Compound & Symmetry & System & Method & Remark & Result \\
\hline
Y2HfRh5Ga2 & P4/mbm & - & r2SCAN & - & electric field gradient V$_{zz}$ at Ga -2.57 ×10²¹ V/m²; asymmetry parameter η of the Ga EFG tensor 0.41; Ga quadrupolar coupling constant C$_Q$ (absolute value) 10.6 MHz; max. NQR freq. (Ga) 5.46 MHz \\
ordered Sc$_{0.75}$Al$_{0.25}$N & Cmmm, #65 & -1.5% biaxial strain in the (001) plane & HSE06 & - & calculated minimum vertical band gap 1.190 eV \\
SrMgB$_2$O$_5$ & P2$_1$/c, #14 & p-type transport & HSE06 + spin-orbit coupling & The holes are so heavy that they may hop rather than move in bands, which the calculation assumes & Seebeck coefficient at 600 K and a carrier concentration of 1e+18 cm⁻³ 774 μV/K; Seebeck coefficient at 600 K and a carrier concentration of 1e+19 cm⁻³ 575 μV/K; Seebeck coefficient at 600 K and a carrier concentration of 1e+20 cm⁻³ 377 μV/K; Seebeck coefficient at 600 K and a carrier concentration of 1e+21 cm⁻³ 183 μV/K \\
Co$_2$TiIn & Fm$\bar{3}$m, #225 & - & r2SCAN & - & ε$_2$^inter(0.5 eV) 16; ε$_2$^inter(0.75 eV) 19; ε$_2$^inter(1 eV) 19; ε$_2$^inter(1.25 eV) 15; ε$_2$^inter(1.5 eV) 16; ε$_2$^inter(2 eV) 24 \\
Ba2MnS3 & Cmcm & - & r2SCAN+rVV10 & - & net magnetization 0.00 Bohr magnetons per atom \\
NiPd$_4$Au$_2$ & Cmmm, #65 & - & r2SCAN & - & Drude plasma energy ħΩ_p 5.75 eV; Fermi velocity v$_F$ (rms) 5.77 ×10⁵ m/s; resistivity–mean free path product (ρλ) 9.87 ×10⁻¹⁶ Ω m²; smallest intraband plasma frequency 4.74 eV; max. plasma freq. 6.21 eV; figure of merit ρλ along the optimal transport axis 8.14 ×10⁻¹⁶ Ω m² \\
CoNiSn$_6$ & C2/m, #12 & - & r2SCAN & - & spectral position of the reflectivity minimum 450 nm; dip reflectance 60 % \\
GeIBr & P3m1, #156 & - & r2SCAN+rVV10 & - & hole effective mass in the ab plane 1.2 m₀; c-axis hole effective mass 1.3 m₀ \\
PtSnS$_4$ & C2/m, #12 & p-type transport & r2SCAN + spin-orbit coupling & - & Seebeck coefficient at 900 K and a carrier concentration of 1e+18 cm⁻³ 698 μV/K; Seebeck coefficient at 900 K and a carrier concentration of 1e+19 cm⁻³ 505 μV/K; Seebeck coefficient at 900 K and a carrier concentration of 1e+20 cm⁻³ 309 μV/K; Seebeck coefficient at 900 K and a carrier concentration of 1e+21 cm⁻³ 135 μV/K \\
SrV(AsO$_4$)$_2$ & C2/m, #12 & - & r2SCAN+U & - & bulk modulus 64 GPa \\
Pt6AlGe & I-42m & - & r2SCAN & - & spectral reflectance R(λ) at 450 nm 59 %; spectral reflectance R(λ) at 550 nm 58 %; spectral reflectance R(λ) at 633 nm 58 %; spectral reflectance R(λ) at 650 nm 58 % \\
AgBi2InS5 & Cmc21 & Bi on In's site, in the growth that favours it most & r2SCAN with HSE06 band edges & further charges may be stable & defect formation energy at mid-gap -0.10 eV \\
TaRuAs & F$\bar{4}$3m, #216 & Ge$_{\mathrm{As}}$ defect, in the growth that favours it most & r2SCAN with HSE06 band edges & - & formation energy in the 0 charge state with the Fermi level at the valence band maximum 0.99 eV; formation energy in the -1 charge state with the Fermi level at the valence band maximum 1.00 eV \\
PtCu & P$\bar{6}$m2, #187 & - & r2SCAN & - & C$_{11}$ 365 GPa; C$_{12}$ 159 GPa; C$_{13}$ 142 GPa; C$_{33}$ 335 GPa; C$_{44}$ 49.8 GPa \\
Sr2ZnP2 & Ibam & C on P's site, in the growth that favours it most & r2SCAN+rVV10 with HSE06 band edges & - & formation energy in the +2 charge state with the Fermi level at the valence band maximum 2.70 eV; formation energy in the +1 charge state with the Fermi level at the valence band maximum 3.10 eV; formation energy in the 0 charge state with the Fermi level at the valence band maximum 2.85 eV; formation energy in the -1 charge state with the Fermi level at the valence band maximum 3.65 eV \\
4H-AlN & - & p-type transport & HSE06 + spin-orbit coupling & - & Seebeck coefficient at 900 K and a carrier concentration of 1e+18 cm⁻³ 808 μV/K; Seebeck coefficient at 900 K and a carrier concentration of 1e+19 cm⁻³ 610 μV/K; Seebeck coefficient at 900 K and a carrier concentration of 1e+20 cm⁻³ 414 μV/K; Seebeck coefficient at 900 K and a carrier concentration of 1e+21 cm⁻³ 232 μV/K \\
PuPt$_4$Ag & F$\bar{4}$3m, #216 & - & r2SCAN & - & net magnetization 0.00 Bohr magnetons per atom \\
ordered ThTa$_{0.5}$Nb$_{0.5}$N$_3$ & P2$_1$/c, #14 & - & r2SCAN & - & E_above_hull 6 meV atom⁻¹; cohesion energy 7.15 eV atom⁻¹; crystal density 10.4 g cm⁻³; spin-orbit-corrected formation energy per atom -1.647 eV atom⁻¹ \\
Ru$_2$Si & Fm$\bar{3}$m, #225 & at 8 GPa & CHGNet 0.3.0 (machine-learned potential) & - & lowest zone-centre optic mode frequency (negative when imaginary) 167.0 cm⁻¹ \\
ScFeCo$_2$C & P4/mmm, #123 & - & r2SCAN + spin-orbit coupling & - & orbital moment per Sc atom (M ∥ c) -0.001 μB; orbital moment per Fe atom (M ∥ c) 0.046 μB; orbital moment per C atom (M ∥ c) 0.003 μB; orbital moment per Sc atom (M ∥ a) -0.002 μB \\
Rb$_3$NpF$_7$ & Cm, #8 & - & r2SCAN & - & net magnetization 0.00 Bohr magnetons per atom \\
ordered In$_{0.75}$Al$_{0.25}$N(11$\bar{1}$) & Cm, #8 & - & r2SCAN & - & E$_{surf}$ 1.51 J m-2 \\
CaMg$_{14}$FeO$_{16}$ & Pmmm, #47 & - & r2SCAN+U & - & slope of E$_g$ versus pressure 37.4 meV/GPa; calculated band gap volume deformation potential -6.03 eV; slope of ln(magnetic moment) vs. ln(volume) 0.03; bulk modulus of elasticity 161 GPa \\
ordered Ag$_2$CdIn$_{0.5}$Ga$_{0.5}$ & Cmmm, #65 & - & PBEsol & - & mean atomic volume 18.1 Å³ per atom \\